- amorphous hafnium-silicon-nitrogen-oxygen (18.2 at.% Hf, 18.2 at.% Si, 18.2 at.% N and 45.5 at.% O), O_N defect, avg. over sites: r²SCAN (remark: the same calculation in HSE06 failed its lab check in oxides; a learned potential made the glass) (+/0) charge transition level above the VBM 2.88 eV, (0/-) charge transition level above the VBM 3.02 eV, (+/-) charge transition level above the VBM 2.95 eV
- LiAsSe2 in Cc, interstitial Li: HSE (+/0) charge transition level above the VBM 1.26 eV, (+/0) charge transition level below the CBM 0.02 eV
- rhombohedral F₆PdZn in No. 148, Cl_F defect: r2SCAN with HSE06 band edges (+/0) charge transition level above the VBM 1.25 eV, (+/0) charge transition level below the CBM 2.62 eV
- Cu2CdGeTe2S2 in C2, N on Te's site: r2SCAN with HSE06 band edges (0/-) charge transition level above the VBM 0.04 eV, (0/-) charge transition level below the CBM 1.01 eV
- wurtzite AlN in No. 186, Pt_Al defect: HSE (-/2-) charge transition level above the VBM 3.62 eV, (-/2-) charge transition level below the CBM 1.98 eV, (2-/3-) charge transition level above the VBM 4.33 eV, (2-/3-) charge transition level below the CBM 1.27 eV
- cubic BeTe in No. 216, F_Te defect: r2SCAN with HSE06 band edges (+/0) charge transition level above the VBM 1.80 eV, (+/0) charge transition level below the CBM 0.89 eV, (0/-) charge transition level above the VBM 1.81 eV, (0/-) charge transition level below the CBM 0.89 eV, (-/2-) charge transition level above the VBM 2.01 eV, (-/2-) charge transition level below the CBM 0.69 eV
- cubic O₃Sc₂ in No. 206, (Mg_Sc–Mg_Sc) defect complex: r²SCAN (0/2-) charge transition level above the VBM 0.53 eV
- amorphous Si₃N₄, Pd_Si defect, avg. over sites: r²SCAN (remark: the same calculation in HSE06 failed its lab check in oxides; a learned potential made the glass) (+/0) charge transition level above the VBM -0.07 eV, (0/-) charge transition level above the VBM 0.59 eV, (-/2-) charge transition level above the VBM 1.42 eV, (2-/3-) charge transition level above the VBM 2.53 eV, (0/2-) charge transition level above the VBM 1.01 eV, (-/3-) charge transition level above the VBM 1.97 eV
- 4H-CSi, Al_Si defect: HSE (0/-) charge transition level above the VBM 0.16 eV, (0/-) charge transition level below the CBM 2.98 eV [experimental value: CSi (4H, P63mc): defect level above the valence band = 201 meV (for Al, 298 K, acceptor, cubic site), defect level above the valence band = 190 meV (for Al, acceptor, shallower of two levels, thermal admittance spectroscopy)]
- monoclinic F₇SrTa in No. 11, Er_Sr defect: r2SCAN with HSE06 band edges (remark: further charges may be stable; 4f levels left out) (+/0) charge transition level above the VBM 6.01 eV, (+/0) charge transition level below the CBM 1.83 eV
- C-type O₃Y₂, Cᵢ defect: HSE (0/-) charge transition level above the VBM 3.73 eV, (0/-) charge transition level below the CBM 1.92 eV, (-/2-) charge transition level above the VBM 4.57 eV, (-/2-) charge transition level below the CBM 1.08 eV
- Mg2CdO3 in P-3m1, F on O's site, site 1b at 0 0 0.5: r2SCAN with HSE06 band edges (remark: further charges may be stable) (+/0) charge transition level above the VBM 3.62 eV, (+/0) charge transition level below the CBM 0.03 eV
- monoclinic HfO₂, (Si_Hf–Ti_Hf) defect complex: HSE (remark: some electrons of Si_Hf–Ti_Hf(-3) may be the host's own) (2-/3-) charge transition level above the VBM 5.26 eV, (2-/3-) charge transition level below the CBM 0.43 eV
- Ba3Lu4O9 in R32, Lu on Ba's site: HSE (remark: The perfect crystal gains by a distortion that a defect or a carrier set off in another calculation, so it is probably unstable at 0 K, and these numbers are for the undistorted form; From another starting structure this defect rearranged the whole cell, so a lower form exists, its energies are upper limits, and its levels may be wrong) (+/0) charge transition level above the VBM 4.11 eV, (+/0) charge transition level below the CBM 0.59 eV
- tetragonal K₂O₄U in No. 139, Sm_U defect: r2SCAN with HSE06 band edges (remark: 4f levels left out) (-/2-) charge transition level above the VBM 1.54 eV, (-/2-) charge transition level below the CBM 2.38 eV, (2-/3-) charge transition level above the VBM 3.23 eV
- Mg3ZnO4 in Cm, Al on Mg's site, site 2a at 0.25 0 0.92: DD-RSH-CAM (remark: further charges may be stable) (+/0) charge transition level above the VBM 6.29 eV, (+/0) charge transition level below the CBM 0.11 eV
- cubic HgMg₃S₄ in No. 215, Li_Hg defect: r2SCAN with HSE06 band edges (0/-) charge transition level above the VBM 0.87 eV, (0/-) charge transition level below the CBM 2.10 eV
- rhombohedral KLaTe₂ in No. 166, Kᵢ defect: HSE (+/0) charge transition level above the VBM 2.14 eV, (+/0) charge transition level below the CBM 0.06 eV
- monoclinic Mg₃Se₂Te in No. 9, Teᵢ defect: HSE (2+/0) charge transition level above the VBM 1.02 eV, (2+/0) charge transition level below the CBM 2.23 eV, (0/2-) charge transition level above the VBM 2.90 eV, (0/2-) charge transition level below the CBM 0.34 eV
- chalcopyrite CuInTe₂, F_Te defect: r2SCAN+rVV10 with HSE06 band edges (+/-) charge transition level above the VBM 0.60 eV, (+/-) charge transition level below the CBM 0.42 eV
- α-quartz SiO2 in P3221, C on O's site next to S on O's site: PBE0 (remark: C_O–S_O(-1) has rearranged away from the named sites) (0/-) charge transition level above the VBM 5.25 eV
- orthorhombic AgBi₂InS₅ in No. 36, Va_Bi defect, crystallographic site 4a located at 0, 0.35, 0.28: HSE (remark: further charges may be stable) (+/-) charge transition level above the VBM 0.61 eV, (+/-) charge transition level below the CBM 1.25 eV, (-/3-) charge transition level above the VBM 0.80 eV, (-/3-) charge transition level below the CBM 1.06 eV
- orthorhombic O₃SnSr in No. 63, F_O defect, Wyckoff position 4c at (0, 0.93, 0.25): HSE (remark: further charges may be stable) (+/0) charge transition level above the VBM 4.09 eV, (+/0) charge transition level below the CBM 0.03 eV
- RbZn4(BO3)3 in P2/c, interstitial Zn: r2SCAN with HSE06 band edges (remark: further charges may be stable) (2+/0) charge transition level above the VBM 3.16 eV, (2+/0) charge transition level below the CBM 1.60 eV
- B4 OZn, (S_O–S_O) defect complex: r²SCAN (2+/0) charge transition level above the VBM -0.35 eV
- Tl3SbS3 in R3m, F on S's site: r2SCAN+rVV10 with HSE06 band edges (+/-) charge transition level above the VBM 1.50 eV, (+/-) charge transition level below the CBM 0.43 eV
- triclinic CaGeO₅Zr in No. 2, Ge_Zr defect, crystallographic site 1a located at 0, 0, 0: DD-RSH-CAM (2+/+) charge transition level above the VBM 0.50 eV, (2+/+) charge transition level below the CBM 6.83 eV, (+/0) charge transition level above the VBM 2.39 eV, (+/0) charge transition level below the CBM 4.93 eV
- InAlP2 in P-4m2, interstitial H: DD-RSH-CAM (+/-) charge transition level above the VBM 1.39 eV, (+/-) charge transition level below the CBM 0.99 eV
- orthorhombic Al₅As₃S₃ in No. 25, Hᵢ defect: r2SCAN with HSE06 band edges (remark: further charges may be stable) (+/-) charge transition level above the VBM 1.42 eV, (+/-) charge transition level below the CBM 0.89 eV
- BaSi4O9 in P-6c2, C on O's site, site 6k at 0.4 0.26 0.25: r2SCAN with HSE06 band edges (remark: further charges may be stable) (0/-) charge transition level above the VBM 3.00 eV, (0/-) charge transition level below the CBM 3.19 eV, (-/2-) charge transition level above the VBM 4.67 eV, (-/2-) charge transition level below the CBM 1.52 eV
- tetragonal Ba₃BrInSe₄ in No. 140, Se_Br defect: HSE (3+/+) charge transition level above the VBM 0.32 eV, (3+/+) charge transition level below the CBM 2.83 eV, (+/-) charge transition level above the VBM 0.72 eV, (+/-) charge transition level below the CBM 2.43 eV
- monoclinic AlH₈LiN₄ in No. 14, Al_Li defect: r2SCAN+rVV10 with HSE06 band edges (remark: further charges may be stable) (2+/+) charge transition level above the VBM 3.25 eV, (2+/+) charge transition level below the CBM 1.76 eV, (+/0) charge transition level above the VBM 3.88 eV, (+/0) charge transition level below the CBM 1.12 eV